Task: estimate the MACE-MPA-0 (machine-learned potential) result for VTiSi4 in F222.
Answer: unit cell volume (Z = 4) 317.3 Å³

Q: What does HSE give for Fe3Co3Pt4 in P3m1?
A: The conventional cell volume (10 atoms) is 138.1 Å³.

Q: What does r²SCAN give for Na4PaF10 in P4/m?
A: The unit-cell volume is 401.1 Å³ and the number of formula units Z is 2.

Task: estimate the LDA result for zinc-blende CdS in F-43m.
Answer: conventional cell volume 192.4 Å³ and number of atoms in the cell 8

Q: What does GGA-PBEsol give for InBi in P4/nmm?
A: The conventional cell volume (4 atoms) is 116.8 Å³ and the volume per atom is 29.20 Å³.

Q: What does r²SCAN give for Ga3WN5 in P21?
A: The conventional cell volume (Z = 8) is 940.3 Å³.

Q: What does HSEsol give for CuIn26As26I in R3m?
A: The conventional cell volume (hexagonal axes) is 4481 Å³, the number of formula units Z is 3 and the volume per atom is 27.66 Å³.

Q: What does HSEsol give for Zn16SnSi16Sb31 in C2?
A: The unit cell volume is 3434 Å³ and the number of atoms in the cell is 128.

Q: What does MS-B86bl give for Na2YSbTe4 in P2/m?
A: The volume of the conventional unit cell is 260.3 Å³, the number of formula units Z is 1 and the volume per atom is 32.53 Å³.

Task: estimate the rVV10 result for GeBi3InTe7 in P3m1.
Answer: unit cell volume (12 atoms) 408.8 Å³

Q: What does GGA-PBEsol give for L12 Pt3In in Pm-3m?
A: The cell volume is 63.66 Å³ and the number of formula units Z is 1.

Q: What does r²SCAN give for TaNbZn4Tl2 in P4/mmm?
A: The conventional cell volume (16 atoms) is 273.3 Å³.